Calculated properties

r2SCAN predicts that KRbTeO3 [P-3, #147] has an energy above hull (E_hull) of 0.0 meV/atom, an E_coh per atom of 3.69 eV per atom, a density ρ of 3.90 g/cm^3 and an energy of formation including the spin-orbit interaction of -1.621 eV per atom. r2SCAN predicts that Tc2TlLiO8 [C2/m, #12] has an energy above hull (E_hull) of 10 meV/atom, an E_coh per atom of 4.86 eV per atom, a density ρ of 4.44 g/cm^3 and an energy of formation including the spin-orbit interaction of -1.602 eV per atom.